Task: estimate the DFT-PBEsol result for LiNbO3-type TiFeO₃.
Answer: density of states within about 0.2 eV of the Fermi level 0.479 states/eV per atom, spin polarisation near the Fermi level -100 % and largest spin moment on one atom 3.387 μB
In the lab, TiFeO3 (R-3) shows an ordered moment of 4 μB (for Fe, approximate, neutron diffraction).

Q: What does DFT-PBEsol give for hafnium titanium molybdenum nitride (HfTi₂Mo₂N₅) (R3̄m, no. 166)?
A: The density of states within about 0.2 eV of the Fermi level is 0.531 states/eV per atom.

Task: estimate the AM05 result for Hf₂As₂Se (P3̄m1, no. 164).
Answer: density of states within about 0.2 eV of the Fermi level 0.050 states/eV per atom

Q: What does DFT-HSE06 give for intermetallic Ru₃PtAl₄ (Pmmm, no. 47) (on the lattice of Ru3NiAl4)?
A: The density of states within about 0.2 eV of the Fermi level is 0.236 states/eV per atom.

Q: What does DFT-HSE06 give for the (10-11) surface of Yb5Si3 (P63/mcm) (9.5 Å film)?
A: The density of states within about 0.2 eV of the Fermi level is 0.354 states/eV per atom.

Q: What does v2-sregTM give for a (100) slab of yttrium gold silicide (Y₂AuSi₂) (P4/mbm, no. 127) (13.6 Å film)?
A: The density of states within about 0.2 eV of the Fermi level is 0.517 states/eV per atom.

Task: estimate the HISS result for ordered WGe₀.₅Si₁.₅ (Amm2, no. 38).
Answer: density of states within about 0.2 eV of the Fermi level 0.053 states/eV per atom

Task: estimate the DFT-PBEsol result for cadmium platinum tin oxide (CdPtSn₂O₆) (Cmmm, no. 65) (+0.75% uniaxial strain along [001]).
Answer: density of states within about 0.2 eV of the Fermi level 0.075 states/eV per atom, energy relative to the unstrained cell 0.456 meV/atom and uniaxial stress, positive in tension 1.576 GPa

Task: estimate the DFT (LDA) result for iridium tin sulfide (IrSnS₄) (P2/m, no. 10).
Answer: density of states within about 0.2 eV of the Fermi level 0.472 states/eV per atom

Task: estimate the DFT-PBEsol result for PdSbAs (Pmn2₁, no. 31).
Answer: density of states within about 0.2 eV of the Fermi level 0.410 states/eV per atom

Task: estimate the DFT-PBEsol result for hafnium indium oxide (Hf₃InO) (Cmcm, no. 63) (on the lattice of Ti3InO).
Answer: density of states within about 0.2 eV of the Fermi level 0.410 states/eV per atom

Task: estimate the DFT-HSE06 result for Sc2Ni2Si (Immm) (-1.5% biaxial strain in the (001) plane).
Answer: density of states within about 0.2 eV of the Fermi level 0.495 states/eV per atom, energy relative to the unstrained cell 5.933 meV/atom and mean in-plane stress, positive in tension -3.988 GPa

Task: estimate the DFT-PBEsol result for intermetallic MoAl₃ (P6₃/mmc, no. 194).
Answer: density of states within about 0.2 eV of the Fermi level 0.706 states/eV per atom

Q: What does MS0 give for Ti₄Si₂SnPb (P2/m, no. 10)?
A: The density of states within about 0.2 eV of the Fermi level is 0.578 states/eV per atom.

Q: What does HSEsol give for a 2D sheet of Hf₂TaS₅Te (Cm, no. 8) (1 layer)?
A: The density of states within about 0.2 eV of the Fermi level is 0.279 states/eV per atom.

Q: What does DFT-HSE06 give for a (100) slab of hafnium cobalt silicide (HfCoSi) (I4/mmm, no. 139) (5.5 Å film)?
A: The density of states within about 0.2 eV of the Fermi level is 0.432 states/eV per atom.